formula & symmetry & theory & result \\
\hline
LiLa(CO3)2 & C2/c & DFT-r2SCAN & electron mass (at 11° from a) 13 m_e; electron mass (along b) 15 m_e; electron mass (at 11° from the normal to the ab plane) 40 m_e \\
Y3CoO6 & Cmc21 & r2SCAN+U & electron mass (along c) 28 m_e \\
VSb(PO4)2 & P21/m & r2SCAN+U & electron mass (along b) 2.0 m_e; electron mass (along a) 10 m_e \\
yttrium bismuth sulfide (Y2Bi4S9) & P-3c1 & r2SCAN+rVV10 & electron mass (in the ab plane) 2.6 m_e; electron mass (along c) 0.81 m_e \\
C6H6MnO6S & Pnma & r2SCAN+rVV10 & electron mass (along b) 3.0 m_e; electron mass (along a) 4.1 m_e; electron mass (along c) 5.3 m_e \\
NaLiMnO3 & C2/m & r2SCAN+U & electron mass (along b) 1.6 m_e; electron mass (at 10° from the normal to the ab plane) 1.7 m_e; electron mass (at 10° from a) 3.1 m_e \\
ZnAcGeH & P3m1 & DFT-r2SCAN & electron mass (in the ab plane) 0.13 m_e; electron mass (along c) 0.60 m_e \\
thallium vanadium oxide (Tl2V8O21) & C2/m & DFT-r2SCAN & electron mass (along b) 0.63 m_e; electron mass (along a) 8.1 m_e \\
TcTl2I2Cl4 & C2/m & r2SCAN+rVV10 & electron mass (at 11° from the normal to the bc plane) 1.1 m_e; electron mass (at 11° from c) 2.6 m_e; electron mass (along b) 2.6 m_e \\
BaNi(PO4)2 & C2/m & r2SCAN+U & electron mass (along b) 1.2 m_e; electron mass (at 6° from [10−1]) 3.0 m_e; electron mass (at 7° from [101]) 22 m_e \\
Li2PbO6H6 & P21/c & DFT-r2SCAN & electron mass (along b) 0.58 m_e; electron mass (along a) 0.63 m_e; electron mass (normal to the ab plane) 0.80 m_e \\
NZP-type CaZr4P6O24 & - & DFT-r2SCAN & electron mass (in the ab plane) 25 m_e; electron mass (along c) 6.9 m_e \\
rubidium lithium uranium sulfide (RbLiU2S5) & I4/mcm & DFT-r2SCAN & electron mass (in the ab plane) 6.7 m_e; electron mass (along c) 40 m_e \\
actinium tantalum oxide (Ac3TaO7) & Cmcm & DFT-r2SCAN & electron mass (along c) 0.79 m_e; electron mass (along a) 14 m_e; electron mass (along b) 21 m_e \\
CsHTe & Amm2 & r2SCAN+rVV10 & electron mass (along a) 0.090 m_e; electron mass (along b) 21 m_e; electron mass (along c) 43 m_e \\
CClF3 & Cmc21 & r2SCAN+rVV10 & electron mass (along b) 1.3 m_e; electron mass (along a) 3.0 m_e; electron mass (along c) 5.7 m_e \\
AsTeBr & P3m1 & r2SCAN+rVV10 & electron mass (in the ab plane) 0.21 m_e; electron mass (along c) 0.59 m_e \\
Sn5Fe4ZnCu10S20 & I-42m & DFT-r2SCAN & electron mass (in the ab plane) 0.41 m_e \\
SO3 & P21/c & r2SCAN+rVV10 & electron mass (along b) 0.73 m_e; electron mass (normal to the bc plane) 0.76 m_e; electron mass (along c) 0.99 m_e \\
Yb4OCl6 & P63mc & DFT-r2SCAN & electron mass (in the ab plane) 0.37 m_e; electron mass (along c) 0.34 m_e \\
Rb2CoBr4 & Pnma & r2SCAN+U+rVV10 & electron mass (along a) 14 m_e \\
Mn2C3O9 & P-1 & r2SCAN+U & electron mass (at 3° from [10−1]) 0.75 m_e; electron mass (at 18° from the normal to the ac plane) 13 m_e \\
rubidium gadolinium terbium sulfide (Rb2GdTbS4) & P-3m1 & r2SCAN+rVV10 & electron mass (in the ab plane) 0.61 m_e; electron mass (along c) 0.69 m_e \\
cesium copper rhodium bromide (CsCuRhBr6) & C2 & r2SCAN+rVV10 & electron mass (at 12° from the normal to the bc plane) 6.1 m_e; electron mass (at 12° from c) 9.9 m_e; electron mass (along b) 18 m_e \\